Simulation summary

At the r2SCAN+rVV10 level, LaYO3(100) covered by Zr2InN(0001) shows a minimum atom–atom distance between film and substrate of 2.11 angstrom and a dipole potential step across the interface of 2.66 eV.